Computed values

spin-polarised G₀W₀@r2SCAN run on szomolnokite (FeSO4·H2O) (space group C2/c), start: r²SCAN finished: energy separation from the CBM up to the lowest empty d state in one-shot GW on r2SCAN = 0.00 eV